Computed values

We ran r²SCAN on RuCuAgO4 (Imma) and found that its unit cell volume is 338.8 Å³ and its number of formula units Z is 4.
We ran HSE06 on Al3CuP2Se2 (P-4m2) and found that its unit cell volume is 169.5 Å³, its number of formula units Z is 1 and its volume per atom is 21.19 Å³.
We ran r²SCAN on InAl2Y6Mg3 (Immm) and found that its unit cell volume is 612.1 Å³, its number of formula units Z is 2 and its volume per atom is 25.51 Å³.
When MnPt3O6 (Cmmm) is calculated with r2SCAN+rVV10 (remark: not the ground state), the unit cell volume is 226.1 Å³, the number of atoms in the cell is 20 and the volume per atom is 11.30 Å³.